DFT results

Rh₂RuTe₆ [Pnnm] was studied in r2SCAN+rVV10, where its magnetic moment equals 0.00 Bohr magnetons per atom.
Within r2SCAN, AgSbSe [C2/m] (on the lattice of AgSbTe) (remark: doubtful: a control may not isolate what it is meant to, or may not be quite as described; without LO-TO splitting) is found to have a highest phonon wavenumber at q = 0 (without LO–TO splitting) of 180 cm-1.
ordered LaIn₀.₅Ga₀.₅O₃ [P2₁/c] (at 300 K) was studied in r2SCAN, where its frequency below which phonons contribute 50% of κ_L in 100 nm grains equals 68 cm-1 and its frequency below which phonons contribute 90% of κ_L in 100 nm grains equals 263 cm-1.
Within MGGAC, FePt4Ni2Pd [Pm] (on the lattice of FeCo4Ni2Pd) is found to have a calculated band gap of 0.00 eV.
Within r2SCAN+rVV10, C₁₈H₁₂O₄S₄ [P1̄] is found to have a mean Bader atomic volume of carbon of 9.8 Å3, a mean Bader atomic volume of hydrogen of 5.8 Å3, a mean Bader atomic volume of oxygen of 15.4 Å3 and a mean Bader atomic volume of sulfur of 24.0 Å3.
Ba₂CoPtN [P4/mmm] was studied in HSE06, where its average DOS within approximately ±0.4 eV of the Fermi level equals 0.083 states/eV per atom and its maximum site-projected spin moment equals 1.754 Bohr magnetons.
CaNi₂Ge₂ [I4/mmm] was studied in r2SCAN, where its plasma frequency ω_p equals 5.3 eV, its root mean square electron velocity on the Fermi surface equals 0.55 ×10⁶ m/s, its N_↑(E_F) + N_↓(E_F) equals 0.58 per eV per atom, its electron–phonon mass-enhancement parameter λ equals 0.43, its transport electron-phonon coupling constant equals 0.46 and its energy below which phonons contribute 50% of the transport coupling constant λ_tr equals 13 meV.
Within r2SCAN+rVV10 shifted to the HSE06 gap, Cs₂PbI₃Cl [Immm] is found to have a refractive index extrapolated to infinite wavelength of 1.99, a high-frequency dielectric constant of 3.98, a refractive index at a wavelength of 589 nm of 2.15, a long-wavelength birefringence of 0.221, an optical anisotropy Δn (589 nm) of 0.411 and an E_onset (direct absorption, α = 1/μm) of 2.51 eV.